DFT results

Formula; Symmetry; Method; Result
intermetallic Li2Ag; P-3m1; r2SCAN; cell volume V (3 atoms) 48.57 Å³
intermetallic SmIrIn2; Cmcm; r²SCAN+rVV10; "cell volume V 352.3 Å³; number of atoms in the cell 16; volume per atom 22.02 Å³"
Sc3N2 (scandium nitride); P-3m1; r2SCAN; cell volume V (Z = 1) 70.72 Å³
intermetallic MgTaNi2; P4/mmm; r2SCAN; "cell volume V 59.12 Å³; number of formula units Z 1"
C17H20F2N4O3S; P1; r²SCAN+rVV10; "cell volume V 414.1 Å³; number of formula units Z 1"
Rb2NaSbCl6; I4/m; r²SCAN+rVV10; cell volume V (20 atoms) 581.6 Å³
γ-TiAl; -; MACE-MPA-0 (machine-learned potential); cell volume V (Z = 1) 32.30 Å³
Ag6TeO6; R-3; MACE-MPA-0 (machine-learned potential); cell volume V (hexagonal axes, 39 atoms) 598.2 Å³